Computed values

compound; space group; case; method; remark; result; measured
Ca6Se3F8; Pmm2; -; a learned potential, harmonic, on a structure that the potential relaxed and DFT didn't; -; "upper edge divided by lower edge of the lowest-frequency gap in the phonon spectrum computed with a machine-learning force field (1 without a gap) 1; zero-point energy from a machine-learned potential 41.2 meV/atom; vibrational entropy at 298 K from a machine-learning potential 461 J/(mol K)"; -
MgZr₃Ti; C2/m; -; r2SCAN; -; "distance to the convex hull 57 meV/atom; cohesive energy 4.65 eV atom⁻¹; DOS at the Fermi level 0.83 per eV per atom; band value of the electronic specific heat coefficient 9.85 mJ/(mol K²); density 5.25 g cm⁻³"; -
Y6Pd2Au; Immm; -; r2SCAN; -; "distance to the convex hull 44 meV/atom; cohesive energy 4.65 eV atom⁻¹; DOS at the Fermi level 0.91 per eV per atom; band value of the electronic specific heat coefficient 19.17 mJ/(mol K²); density 6.73 g cm⁻³; formation energy with SOC -0.618 eV atom⁻¹"; -
Hf₂TiMnAl₃; P6mm; uniaxial [112̄0] strain of -2%; PBEsol+DMFT; -; γ 34.839 mJ/(mol K²); -
WVSSe₃; P3m1; -; PBEsol+DMFT; -; γ 14.562 mJ/(mol K²); -
La₄RhPt₃; Pmm2; -; r2SCAN; -; "distance to the convex hull 5 meV/atom; cohesive energy 5.93 eV atom⁻¹; DOS at the Fermi level 0.67 per eV per atom; band value of the electronic specific heat coefficient 12.72 mJ/(mol K²); density 10.38 g cm⁻³; formation energy with SOC -1.122 eV atom⁻¹"; -
Sc3TaN4; P63/mmc; -; r²SCAN, harmonic; -; "upper bound over lower bound of the lowest forbidden phonon frequency range (DFT-r2SCAN, 1 if there is none) 1; zero-point energy (r2SCAN) 73.8 meV/atom; entropy of lattice vibrations at 298 K at the r2SCAN level 120.0 J/(mol K)"; -
Ba₃Cu₂Si₄; C2/m; -; r2SCAN; -; "distance to the convex hull 38 meV/atom; cohesive energy 4.04 eV atom⁻¹; DOS at the Fermi level 0.64 per eV per atom; band value of the electronic specific heat coefficient 13.59 mJ/(mol K²); density 4.76 g cm⁻³"; -
Ti₃Ir₂Zn₃; P6̄2m; -; r2SCAN; -; "distance to the convex hull 51 meV/atom; cohesive energy 4.65 eV atom⁻¹; DOS at the Fermi level 0.56 per eV per atom; band value of the electronic specific heat coefficient 10.56 mJ/(mol K²); density 9.61 g cm⁻³; formation energy with SOC -0.561 eV atom⁻¹"; -
RbNiUSe₃; Cmcm; -; r²SCAN+rVV10; -; "distance to the convex hull 0.0 meV/atom; cohesive energy 4.58 eV atom⁻¹; DOS at the Fermi level 0.33 per eV per atom; band value of the electronic specific heat coefficient 4.68 mJ/(mol K²); density 6.44 g cm⁻³; formation energy with SOC -1.277 eV atom⁻¹"; -
La₃Pt₄Ga₂; C2/m; -; r2SCAN; -; "distance to the convex hull 18 meV/atom; cohesive energy 5.62 eV atom⁻¹; DOS at the Fermi level 0.79 per eV per atom; band value of the electronic specific heat coefficient 16.65 mJ/(mol K²); density 11.13 g cm⁻³; formation energy with SOC -1.123 eV atom⁻¹"; -
Bi₂Cu₂O₂SeS; P4mm; -; r2SCAN; -; "vib. entropy (50 K) 48.8 J/(mol K); vib. entropy (100 K) 118.4 J/(mol K); vib. entropy (200 K) 221.6 J/(mol K); vib. entropy (298 K) 292.0 J/(mol K); vib. entropy (600 K) 425.6 J/(mol K); vib. entropy (1000 K) 525.6 J/(mol K)"; -
Sr₂ZnN₂; I4/mmm; -; first-order quasi-harmonic phonons in HSE06 (with r²SCAN's k-mesh correction); -; "average linear thermal expansion coefficient at 300 K (HSE06) 12.1 ppm/°C; HSE06 average coefficient of linear thermal expansion between 300 and 1000 K 13.1 ppm/°C; HSE06-calculated mean Grüneisen constant at 300 K 1.33; rate of pressure rise with temperature at constant volume (HSE06, 300 K) 2.49 MPa/K; HSE06-calculated bulk modulus in the Reuss approximation at T = 300 K 66.3 GPa; HSE06 isobaric heat capacity at 300 K 109.5 J/(mol K)"; -
Mg3RhGa2; Immm; (001) surface, 7.7 Å film; PBEsol+DMFT; -; γ 8.598 mJ/(mol K²); -
1T-niobium(IV) telluride (NbTe2); -; -; PBEsol+DMFT; -; γ 5.535 mJ/(mol K²); NbTe2 (C2/m): Sommerfeld coefficient 3 mJ/(mol K²)
Mo₂Co₃Rh₃; Amm2; -; r2SCAN; -; "distance to the convex hull 85 meV/atom; cohesive energy 5.28 eV atom⁻¹; DOS at the Fermi level 0.73 per eV per atom; band value of the electronic specific heat coefficient 13.68 mJ/(mol K²); density 10.83 g cm⁻³"; -
Y2Cu4GaGe3; P-4m2; -; r2SCAN; -; "distance to the convex hull 15 meV/atom; cohesive energy 4.37 eV atom⁻¹; DOS at the Fermi level 0.31 per eV per atom; band value of the electronic specific heat coefficient 7.3 mJ/(mol K²); density 7.18 g cm⁻³"; -
Ir4Ni5; I4/mmm; -; PBEsol+DMFT; -; γ 47.007 mJ/(mol K²); -
V₂O₃(OH)₂; C2/m; -; r²SCAN+U+rVV10; -; "vib. entropy (50 K) 7.2 J/(mol K); vib. entropy (100 K) 25.2 J/(mol K); vib. entropy (200 K) 73.8 J/(mol K); vib. entropy (298 K) 121.5 J/(mol K); vib. entropy (600 K) 234.9 J/(mol K); vib. entropy (1000 K) 333.0 J/(mol K)"; -
Mg4NiAu2; R-3m; -; r2SCAN; -; "distance to the convex hull 31 meV/atom; cohesive energy 3.04 eV atom⁻¹; DOS at the Fermi level 0.35 per eV per atom; band value of the electronic specific heat coefficient 5.74 mJ/(mol K²); density 7.25 g cm⁻³; formation energy with SOC -0.441 eV atom⁻¹"; -
NdNi₄Sn; Cmmm; -; PBEsol+DMFT; -; γ 15.900 mJ/(mol K²); -
LaPd₆Sb₄; P6̄m2; -; r2SCAN; -; "distance to the convex hull 49 meV/atom; cohesive energy 4.15 eV atom⁻¹; DOS at the Fermi level 0.35 per eV per atom; band value of the electronic specific heat coefficient 9.1 mJ/(mol K²); density 9.62 g cm⁻³; formation energy with SOC -0.625 eV atom⁻¹"; -
Zr₂Rh; Cmcm; -; r2SCAN; -; "distance to the convex hull 45 meV/atom; cohesive energy 6.15 eV atom⁻¹; DOS at the Fermi level 0.77 per eV per atom; band value of the electronic specific heat coefficient 5.43 mJ/(mol K²); density 8.24 g cm⁻³"; -
A-site-ordered perovskite SrCu₃Fe₄O₁₂; -; -; r2SCAN; -; "distance to the convex hull 11 meV/atom; cohesive energy 4.76 eV atom⁻¹; DOS at the Fermi level 0.14 per eV per atom; band value of the electronic specific heat coefficient 6.6 mJ/(mol K²); density 5.97 g cm⁻³"; -
Au₅InGe; P4/mmm; -; r2SCAN; -; "distance to the convex hull 63 meV/atom; cohesive energy 3.36 eV atom⁻¹; DOS at the Fermi level 0.31 per eV per atom; band value of the electronic specific heat coefficient 5.18 mJ/(mol K²); density 14.78 g cm⁻³; formation energy with SOC -0.017 eV atom⁻¹"; -
Sc₂BiSe; R3̄m; -; r2SCAN; -; "distance to the convex hull 53 meV/atom; cohesive energy 4.51 eV atom⁻¹; DOS at the Fermi level 0.52 per eV per atom; band value of the electronic specific heat coefficient 4.92 mJ/(mol K²); density 6.66 g cm⁻³; formation energy with SOC -1.277 eV atom⁻¹"; -
BaRuIrSi₂; I4̄m2; -; r2SCAN; -; "distance to the convex hull 19 meV/atom; cohesive energy 5.78 eV atom⁻¹; DOS at the Fermi level 0.33 per eV per atom; band value of the electronic specific heat coefficient 3.95 mJ/(mol K²); density 7.94 g cm⁻³; formation energy with SOC -0.809 eV atom⁻¹"; -
a-La₀.₅₉Hf₀.₂₉Al₀.₁₂O₁.₆₄₅; -; -; r²SCAN+rVV10; a learned potential made the glass; "S_vib at T = 300 K 2.80 k_B per atom; zero-point energy per atom 58.8 meV/atom"; -
Sr₂NiIrIn₄; Amm2; -; r2SCAN; -; "distance to the convex hull 31 meV/atom; cohesive energy 3.58 eV atom⁻¹; DOS at the Fermi level 0.47 per eV per atom; band value of the electronic specific heat coefficient 8.96 mJ/(mol K²); density 7.70 g cm⁻³; formation energy with SOC -0.462 eV atom⁻¹"; -
Mo3PdN; Pm-3m; -; r2SCAN; -; "distance to the convex hull 113 meV/atom; cohesive energy 5.29 eV atom⁻¹; DOS at the Fermi level 0.72 per eV per atom; band value of the electronic specific heat coefficient 8.50 mJ/(mol K²); density 9.97 g cm⁻³"; -
TiTa₂Se₄(110) surface; C2/m; t_film = 13.1 Å; PBEsol+DMFT; -; γ 30.639 mJ/(mol K²); -
HfTi2Te6; P-31m; -; PBEsol+DMFT; -; γ 10.206 mJ/(mol K²); -